First-principles data

* intermetallic Ga5Sn3 [No. 123]: HSE (remark: doubtful: it relaxed to a cell whose proportions differ from the given one's by over 8%) cell volume 177.6 Å³, number of atoms in the cell 8, volume per atom 22.20 Å³
* Nb2W3Al [R-3m]: r2SCAN+SOC unit cell volume (hexagonal axes) 304.3 Å³, number of atoms in the cell 18
* LuScO3 [P3m1]: SevenNet-0 (machine-learned potential) unit cell volume (Z = 1) 60.13 Å³
* Mg2SbN [No. 194]: r2SCAN+rVV10 unit cell volume (Z = 2) 132.2 Å³
* tantalum vanadium oxide TaVO5 [No. 65]: GGA-PBEsol unit-cell volume (28 atoms) 478.8 Å³
* intermetallic HfZrMoZn [No. 99]: vdW-DF3-opt2 cell volume V (Z = 1) 72.16 Å³, volume per atom 18.04 Å³
* barium indium niobium oxide Ba2InNbO6 [No. 123]: r²SCAN volume of the unit cell 144.5 Å³, number of formula units Z 1, volume per atom 14.45 Å³
* aluminum titanium carbide Al4TiC4 [No. 164]: GGA-PBE cell volume (Z = 2) 203.0 Å³